Simulation summary

## Rb2SnO2S in Cmcm
DFT-r2SCAN results
average Bader volume of Rb: 26.4 Å^3
average Bader volume of Sn: 13.0 Å^3
average Bader volume of O: 17.0 Å^3
average Bader volume of S: 35.6 Å^3

## Ag3Sb3O6(PO4)2 in P21/c
DFT-r2SCAN results
electron effective mass along b: 0.34 m0
electron effective mass at 7° from the c axis: 0.35 m0
effective mass of electrons at an angle of 7° to the normal of the (100) plane: 0.41 m0

## Sc2Mg2Zn in I4/mmm, No. 139
DFT-r2SCAN results
N_3d(E_F) of Sc in states/(eV·Sc atom): 1.22
N_3d(E_F) of Zn in states/(eV·Zn atom): 0.018

## PtSn3S8 in R-3m, No. 166
r2SCAN+rVV10 results
heat capacity per unit mass at constant volume and 298 K: 0.332 J/(g K)

## SrHg3Ti4O12 in Im-3
HSEsol results
enthalpy of formation: -2.39 eV per atom

## Y2CN2O2 in P-3m1, No. 164, applied [11-20]–[1-100] shear of +4.5%
DFT-HSE06 results
calculated energy gap: 5.18 eV

## Ba2Ca2P2O in I4/mmm, No. 139, electrons as charge carriers
r2SCAN + spin-orbit coupling results
remark: The undoped crystal's own electrons and holes change the coefficient by 10 μV/K or more up to 10¹⁸ per cm³ at 900 K, and the second set's often at heavier doping and lower temperature too. Those values hang on the gap, and on giving electrons and holes the same relaxation time. r2SCAN usually makes a gap too narrow. HSE06 gives these bands a gap of 1.09 eV
thermoelectric power at 600 K and a carrier density of 1e+18 cm⁻³: -455 μV K⁻¹
thermoelectric power at 600 K and a carrier density of 1e+19 cm⁻³: -263 μV K⁻¹
thermoelectric power at 600 K and a carrier density of 1e+20 cm⁻³: -106 μV K⁻¹

## YMoN3 in Pmc2_1, No. 26
DFT-r2SCAN results
enthalpy of formation: -1.09 eV per atom

## TiMn2AlC2 in P6_3/mmc, No. 194
DFT-r2SCAN results
interband ε_2 at 3 eV: 17
interband ε_2 at 5 eV: 13

## SrMnRuAs2 in I-4m2, No. 119
DFT-r2SCAN results
principal component of the electric field gradient at the arsenic site: -5.69 ×10²¹ V/m²
As quadrupolar asymmetry parameter η_Q: 0.21
absolute value of the nuclear quadrupole coupling constant of arsenic: 42.8 MHz
max. NQR freq. (As): 21.5 MHz

## monoclinic ZrO2 in P21/c, N on O's site next to Nb on Zr's site
DFT-HSE06 results
remark: N_O–Nb_Zr(+5) may not be converged
μ_spin(q = +5): 1 μ_B

## Cu4AlInS6 in Cm, +2% uniaxial strain along [001]
HLE17 results
electronic density of states near the Fermi level (within about 0.4 eV): 0.578 states/eV per atom